MACE-MPA-0 (machine-learned potential) run on hexagonal Cu₃Nb₄ (P6/mmm, #191) finished: elastic modulus C44 = 51.26 GPa, Voigt-Reuss-Hill Poisson ratio ν_VRH = 0.338, longitudinal wave speed c_L in a polycrystal = 5.394 km s⁻¹, polycrystalline transverse sound velocity = 2.669 km s⁻¹, elastic Debye temperature θ_D = 358.1 K
SevenNet-0+D3(BJ) (machine-learned potential) run on CaZnOSe (P63mc) finished: elastic modulus C44 = 31.58 GPa, Voigt-Reuss-Hill Poisson ratio ν_VRH = 0.307, longitudinal wave speed c_L in a polycrystal = 5.018 km s⁻¹, polycrystalline transverse sound velocity = 2.649 km s⁻¹, elastic Debye temperature θ_D = 333.5 K
SevenNet-0 (machine-learned potential) run on rhombohedral C₂CdNiO₆ (R3̄, #148) finished: elastic modulus C44 = 29.99 GPa, Voigt-Reuss-Hill Poisson ratio ν_VRH = 0.342, longitudinal wave speed c_L in a polycrystal = 5.679 km s⁻¹, polycrystalline transverse sound velocity = 2.785 km s⁻¹, elastic Debye temperature θ_D = 424.3 K
PET-OMAD-S (machine-learned potential) run on InGa4Sb3As2 (R3m) finished: elastic modulus C44 = 22.90 GPa, Voigt-Reuss-Hill Poisson ratio ν_VRH = 0.288, empirically predicted hardness H_V = 3.776 GPa, longitudinal wave speed c_L in a polycrystal = 3.897 km s⁻¹, polycrystalline transverse sound velocity = 2.127 km s⁻¹, elastic Debye temperature θ_D = 234.6 K
HSE06 run on tetragonal AlLa₂Te (P4/mmm, #123) finished: elastic modulus C44 = 15.90 GPa
PET-OMAD-S (machine-learned potential) run on tetragonal Au₂CuIn (I4/mmm, #139) finished: elastic modulus C44 = 26.40 GPa, Voigt-Reuss-Hill Poisson ratio ν_VRH = 0.457, longitudinal wave speed c_L in a polycrystal = 3.093 km s⁻¹, polycrystalline transverse sound velocity = 0.873 km s⁻¹, elastic Debye temperature θ_D = 116.3 K
MACE-MPA-0 (machine-learned potential) run on rhombohedral As₅Ga₃In₃P (R3, #146) finished: elastic modulus C44 = 23.11 GPa, Voigt-Reuss-Hill Poisson ratio ν_VRH = 0.293, empirically predicted hardness H_V = 3.959 GPa, longitudinal wave speed c_L in a polycrystal = 4.218 km s⁻¹, polycrystalline transverse sound velocity = 2.280 km s⁻¹, elastic Debye temperature θ_D = 254.7 K
PET-MAD-S 1.6 (machine-learned potential) run on tetragonal CaKP (P4/nmm, #129) finished: elastic modulus C44 = 21.60 GPa, Voigt-Reuss-Hill Poisson ratio ν_VRH = 0.234, longitudinal wave speed c_L in a polycrystal = 5.309 km s⁻¹, polycrystalline transverse sound velocity = 3.128 km s⁻¹, elastic Debye temperature θ_D = 344.2 K
r²SCAN run on trigonal Cl₆GeTlV (P312, #149) finished: elastic modulus C44 = -1543 GPa, highest spin moment of any atom = 2.076 μ_B
PET-OMAD-S (machine-learned potential) run on trigonal C₆TiV₂Zr₃ (P3m1, #156) finished: elastic modulus C44 = 189.4 GPa, Voigt-Reuss-Hill Poisson ratio ν_VRH = 0.215, longitudinal wave speed c_L in a polycrystal = 8.704 km s⁻¹, polycrystalline transverse sound velocity = 5.244 km s⁻¹, elastic Debye temperature θ_D = 780.2 K
PET-OMAD-S (machine-learned potential) run on rhombohedral Al₂As₄In₃N (R3m, #160) finished: elastic modulus C44 = 24.17 GPa, Voigt-Reuss-Hill Poisson ratio ν_VRH = 0.312, empirically predicted hardness H_V = 4.324 GPa, longitudinal wave speed c_L in a polycrystal = 4.532 km s⁻¹, polycrystalline transverse sound velocity = 2.371 km s⁻¹, elastic Debye temperature θ_D = 276.8 K
MACE-MPA-0 (machine-learned potential) run on K2CdGeTe4 (I-42m) finished: elastic modulus C44 = 3.61 GPa, Voigt-Reuss-Hill Poisson ratio ν_VRH = 0.315, longitudinal wave speed c_L in a polycrystal = 2.281 km s⁻¹, polycrystalline transverse sound velocity = 1.185 km s⁻¹, elastic Debye temperature θ_D = 119.8 K
PET-OMAD-S (machine-learned potential) run on trigonal Hf₂N₃Sc (P3̄m1, #164) finished: elastic modulus C44 = 190.0 GPa, Voigt-Reuss-Hill Poisson ratio ν_VRH = 0.210, longitudinal wave speed c_L in a polycrystal = 6.486 km s⁻¹, polycrystalline transverse sound velocity = 3.930 km s⁻¹, elastic Debye temperature θ_D = 576.6 K
SevenNet-l3i5 (machine-learned potential) run on rhombohedral N₆Nb₅V (R32, #155) finished: elastic modulus C44 = 125.2 GPa, Voigt-Reuss-Hill Poisson ratio ν_VRH = 0.280, longitudinal wave speed c_L in a polycrystal = 7.860 km s⁻¹, polycrystalline transverse sound velocity = 4.345 km s⁻¹, elastic Debye temperature θ_D = 650.6 K
PBEsol run on cubic CrIr₇ (Fm3̄m, #225) finished: elastic modulus C44 = 274.6 GPa, highest spin moment of any atom = 1.804 μ_B, E_MCA (positive: easy axis, negative: easy plane) = 0.000 meV atom⁻¹, volumetric magnetocrystalline anisotropy K_mc (positive for easy axis, negative for easy plane) = 0.000 MJ/m³, orbital magnetic moment μ_L of the most magnetic species = 0.073 μ_B, Voigt-Reuss-Hill Poisson ratio ν_VRH = 0.232
PET-MAD-S 1.6+D3(BJ) (machine-learned potential) run on Sr2TeH2 (I4/mmm) finished: elastic modulus C44 = 24.56 GPa, Voigt-Reuss-Hill Poisson ratio ν_VRH = 0.206, longitudinal wave speed c_L in a polycrystal = 4.060 km s⁻¹, polycrystalline transverse sound velocity = 2.470 km s⁻¹, elastic Debye temperature θ_D = 289.9 K
SevenNet-l3i5 (machine-learned potential) run on tetragonal Ag₃Au₄ (I4/mmm, #139) finished: elastic modulus C44 = 17.53 GPa, Voigt-Reuss-Hill Poisson ratio ν_VRH = 0.431, longitudinal wave speed c_L in a polycrystal = 3.097 km s⁻¹, polycrystalline transverse sound velocity = 1.078 km s⁻¹, elastic Debye temperature θ_D = 138.9 K
PBEsol run on cubic HfLiPbRh (F4̄3m, #216) finished: elastic modulus C44 = 80.24 GPa, Voigt-Reuss-Hill Poisson ratio ν_VRH = 0.304, longitudinal wave speed c_L in a polycrystal = 4.141 km s⁻¹, polycrystalline transverse sound velocity = 2.197 km s⁻¹, elastic Debye temperature θ_D = 285.6 K
PET-MAD-S 1.6 (machine-learned potential) run on CdGaAsS (R3m) finished: elastic modulus C44 = 25.94 GPa, Voigt-Reuss-Hill Poisson ratio ν_VRH = 0.293, longitudinal wave speed c_L in a polycrystal = 4.463 km s⁻¹, polycrystalline transverse sound velocity = 2.414 km s⁻¹, elastic Debye temperature θ_D = 278.1 K
GFN1-xTB (tight binding) run on trigonal Ge₈Si₃Sn (P3m1, #156) finished: elastic modulus C44 = 23.74 GPa, Voigt-Reuss-Hill Poisson ratio ν_VRH = 0.324, empirically predicted hardness H_V = 4.161 GPa, longitudinal wave speed c_L in a polycrystal = 4.873 km s⁻¹, polycrystalline transverse sound velocity = 2.487 km s⁻¹, elastic Debye temperature θ_D = 286.2 K
PBEsol run on cubic BaO₄Y₂ (Fd3̄m, #227) finished: elastic modulus C44 = 47.82 GPa, Voigt-Reuss-Hill Poisson ratio ν_VRH = 0.364, longitudinal wave speed c_L in a polycrystal = 5.500 km s⁻¹, polycrystalline transverse sound velocity = 2.546 km s⁻¹, elastic Debye temperature θ_D = 330.6 K
SevenNet-l3i5 (machine-learned potential) run on Mg2GaAl3O8 (R3m) finished: elastic modulus C44 = 78.67 GPa, Voigt-Reuss-Hill Poisson ratio ν_VRH = 0.278, longitudinal wave speed c_L in a polycrystal = 8.776 km s⁻¹, polycrystalline transverse sound velocity = 4.865 km s⁻¹, elastic Debye temperature θ_D = 751.2 K
PET-OMat-S (machine-learned potential) run on rhombohedral Cr₃N₇Ti₂Zr₂ (R3m, #160) finished: elastic modulus C44 = 150.3 GPa, Voigt-Reuss-Hill Poisson ratio ν_VRH = 0.234, longitudinal wave speed c_L in a polycrystal = 8.094 km s⁻¹, polycrystalline transverse sound velocity = 4.767 km s⁻¹, elastic Debye temperature θ_D = 730.7 K
SevenNet-0 (machine-learned potential) run on rhombohedral Bi₃O₆Sc (R3̄, #148) finished: elastic modulus C44 = 27.74 GPa, highest Gamma-point phonon wavenumber of the calculated cell = 555.5 1/cm, Voigt-Reuss-Hill Poisson ratio ν_VRH = 0.310, longitudinal wave speed c_L in a polycrystal = 3.688 km s⁻¹, polycrystalline transverse sound velocity = 1.933 km s⁻¹, elastic Debye temperature θ_D = 254.3 K
MACE-MPA-0 (machine-learned potential) run on tetragonal GaRhV₂ (P4/mmm, #123) (remark: doubtful: the cell is unstable against strain in DFT) finished: elastic modulus C44 = 99.56 GPa, Voigt-Reuss-Hill Poisson ratio ν_VRH = 0.395
SevenNet-l3i5 (machine-learned potential) run on tetragonal Ag₅Pt₄ (I4/mmm, #139) finished: elastic modulus C44 = 48.92 GPa, highest Gamma-point phonon wavenumber of the calculated cell = 155.5 1/cm, Voigt-Reuss-Hill Poisson ratio ν_VRH = 0.408, longitudinal wave speed c_L in a polycrystal = 3.602 km s⁻¹, polycrystalline transverse sound velocity = 1.420 km s⁻¹, elastic Debye temperature θ_D = 186.9 K
SevenNet-0 (machine-learned potential) run on tetragonal BaGaGeZn₂ (I4mm, #107) finished: elastic modulus C44 = 12.28 GPa, Voigt-Reuss-Hill Poisson ratio ν_VRH = 0.381, longitudinal wave speed c_L in a polycrystal = 3.139 km s⁻¹, polycrystalline transverse sound velocity = 1.376 km s⁻¹, elastic Debye temperature θ_D = 163.8 K
SevenNet-0 (machine-learned potential) run on hexagonal Ag₃Pt₂Y₃ (P6̄2m, #189) finished: elastic modulus C44 = 24.78 GPa, Voigt-Reuss-Hill Poisson ratio ν_VRH = 0.378, longitudinal wave speed c_L in a polycrystal = 3.524 km s⁻¹, polycrystalline transverse sound velocity = 1.562 km s⁻¹, elastic Debye temperature θ_D = 186.0 K
SevenNet-0 (machine-learned potential) run on rhombohedral C₄Hf₅N (R3̄m, #166) finished: elastic modulus C44 = 156.8 GPa, Voigt-Reuss-Hill Poisson ratio ν_VRH = 0.268, longitudinal wave speed c_L in a polycrystal = 5.847 km s⁻¹, polycrystalline transverse sound velocity = 3.289 km s⁻¹, elastic Debye temperature θ_D = 470.9 K
optB88-vdW run on RbKZnTe (F-43m) finished: elastic modulus C44 = 9.58 GPa, Voigt-Reuss-Hill Poisson ratio ν_VRH = 0.269, longitudinal wave speed c_L in a polycrystal = 2.723 km s⁻¹, polycrystalline transverse sound velocity = 1.530 km s⁻¹, elastic Debye temperature θ_D = 152.5 K
GFN1-xTB (tight binding) run on trigonal Ga₅InP₅Sb (P3m1, #156) finished: elastic modulus C44 = 26.03 GPa, Voigt-Reuss-Hill Poisson ratio ν_VRH = 0.299, empirically predicted hardness H_V = 4.842 GPa, longitudinal wave speed c_L in a polycrystal = 5.091 km s⁻¹, polycrystalline transverse sound velocity = 2.728 km s⁻¹, elastic Debye temperature θ_D = 315.5 K
PET-MAD-S 1.6 (machine-learned potential) run on hexagonal Ag₂Hf (P6/mmm, #191) finished: elastic modulus C44 = 23.94 GPa, Voigt-Reuss-Hill Poisson ratio ν_VRH = 0.366, longitudinal wave speed c_L in a polycrystal = 3.836 km s⁻¹, polycrystalline transverse sound velocity = 1.766 km s⁻¹, elastic Debye temperature θ_D = 223.9 K